Simulation summary

Calculations on PmGdO2I2 (P4mm) with r²SCAN+rVV10 yield a conventional cell volume (6 atoms) of 147.2 Å³.